crystal  symmetry  method  d(log moment)/d(log volume)  bulk modulus under hydrostatic loading [GPa]
Fe2Ni3  C2/m, No. 12  r2SCAN  0.48  199
Mn2WAl  Fm-3m  r2SCAN  1.15  150